First-principles data

Within DFT-r2SCAN, Ba3NaO6Pd (space group No. 167) is found to have a phonon contribution to the entropy (T = 50 K) of 25 J/(mol K), a phonon contribution to the entropy (T = 100 K) of 85 J/(mol K), a phonon contribution to the entropy (T = 200 K) of 198 J/(mol K), a phonon contribution to the entropy (T = 298 K) of 287 J/(mol K), a phonon contribution to the entropy (T = 600 K) of 463 J/(mol K) and a phonon contribution to the entropy (T = 1000 K) of 600 J/(mol K).
Within r2SCAN+rVV10, harmonic, at constant volume, Na2PtTe2 (space group No. 36) is found to have a r²SCAN-calculated harmonic lattice heat capacity C_v at 298 K of 121.0 J/(mol K).
CsErTe3Zn (space group No. 63) was studied in r2SCAN+rVV10, where its Cv (T = 50 K) equals 84.6 J/(mol K), its Cv (T = 100 K) equals 125.4 J/(mol K), its Cv (T = 200 K) equals 142.8 J/(mol K), its Cv (T = 298 K) equals 146.4 J/(mol K), its Cv (T = 600 K) equals 148.8 J/(mol K) and its Cv (T = 1000 K) equals 149.4 J/(mol K).
Within PBEsol+DMFT, NiP2Si (space group No. 115) (+1% biaxial (001) strain at constant perpendicular cell length) is found to have a Sommerfeld coefficient of 5.164 mJ/(mol K²).
Within DFT-r2SCAN, ErPd2Sn (space group No. 225) (remark: 4f levels left out) is found to have an energy above hull (E_hull) of 0.0 meV/atom, an electronic DOS g(E_F) of 0.43 per eV per atom, an unrenormalized Sommerfeld coefficient γ_0 of 4.04 mJ/(mol K²), a D_calc of 11.02 g/cm3 and an energy of formation including the spin-orbit interaction of -0.918 eV atom⁻¹.
ScMgInAl (space group Pmmm) was studied in DFT-r2SCAN, where its energy above hull (E_hull) equals 33 meV/atom, its atomization energy per atom equals 3.32 eV atom⁻¹, its electronic DOS g(E_F) equals 0.30 per eV per atom, its unrenormalized Sommerfeld coefficient γ_0 equals 2.84 mJ/(mol K²) and its D_calc equals 4.34 g/cm3.
Within r2SCAN+U, double perovskite Ba2NiO6W is found to have a phonon contribution to the entropy (T = 50 K) of 17 J/(mol K), a phonon contribution to the entropy (T = 100 K) of 63 J/(mol K), a phonon contribution to the entropy (T = 200 K) of 154 J/(mol K), a phonon contribution to the entropy (T = 298 K) of 228 J/(mol K), a phonon contribution to the entropy (T = 600 K) of 382 J/(mol K) and a phonon contribution to the entropy (T = 1000 K) of 505 J/(mol K).
Within DFT-r2SCAN, Li3Sn2 (space group No. 11) is found to have an energy above hull (E_hull) of 10 meV/atom, an atomization energy per atom of 2.62 eV atom⁻¹, an electronic DOS g(E_F) of 0.17 per eV per atom, an unrenormalized Sommerfeld coefficient γ_0 of 2.05 mJ/(mol K²), a D_calc of 4.32 g/cm3 and an energy of formation including the spin-orbit interaction of -0.371 eV atom⁻¹.
V2Ag5 (space group I4/mmm) (on the lattice of Ti2Ag5) was studied in PBEsol+DMFT, where its Sommerfeld coefficient equals 21.441 mJ/(mol K²).
amorphous lanthanum hafnium oxynitride (Hf/(La+Hf) = 0.46, N/(N+O) = 0.33) was studied in r2SCAN+rVV10 (remark: a learned potential made the glass), where its vibrational entropy at 300 K equals 2.95 k_B per atom and its energy of zero-point motion equals 56.7 meV/atom.
Within DFT-r2SCAN, La6RhZn5 (space group Immm) is found to have an energy above hull (E_hull) of 22 meV/atom, an atomization energy per atom of 3.43 eV atom⁻¹, an electronic DOS g(E_F) of 0.69 per eV per atom, an unrenormalized Sommerfeld coefficient γ_0 of 19.6 mJ/(mol K²) and a D_calc of 6.78 g/cm3.
Within r2SCAN+U+rVV10, AgCl2Fe2I6 (space group No. 147) is found to have an energy above hull (E_hull) of 170 meV/atom, an electronic DOS g(E_F) of 0.40 per eV per atom, an unrenormalized Sommerfeld coefficient γ_0 of 10.4 mJ/(mol K²), a D_calc of 4.22 g/cm3 and an energy of formation including the spin-orbit interaction of -0.327 eV atom⁻¹.
CaFeGe2Mn (space group No. 119) was studied in DFT-r2SCAN, where its energy above hull (E_hull) equals 54 meV/atom, its atomization energy per atom equals 3.93 eV atom⁻¹, its electronic DOS g(E_F) equals 0.24 per eV per atom, its unrenormalized Sommerfeld coefficient γ_0 equals 2.85 mJ/(mol K²) and its D_calc equals 5.47 g/cm3.
La2O4Zn (space group No. 62) was studied in DFT-r2SCAN, where its Cv (T = 50 K) equals 32.9 J/(mol K), its Cv (T = 100 K) equals 77.0 J/(mol K), its Cv (T = 200 K) equals 126.0 J/(mol K), its Cv (T = 298 K) equals 147.7 J/(mol K), its Cv (T = 600 K) equals 166.6 J/(mol K) and its Cv (T = 1000 K) equals 171.5 J/(mol K).
Within PBEsol+DMFT, IrNi2PdSi2 (space group No. 99) is found to have a Sommerfeld coefficient of 5.748 mJ/(mol K²).
Within DFT-r2SCAN, Ba2F2GeS3 (space group No. 62) is found to have a phonon contribution to the entropy (T = 50 K) of 28.0 J/(mol K), a phonon contribution to the entropy (T = 100 K) of 85.6 J/(mol K), a phonon contribution to the entropy (T = 200 K) of 185.6 J/(mol K), a phonon contribution to the entropy (T = 298 K) of 255.2 J/(mol K), a phonon contribution to the entropy (T = 600 K) of 388.8 J/(mol K) and a phonon contribution to the entropy (T = 1000 K) of 488.8 J/(mol K).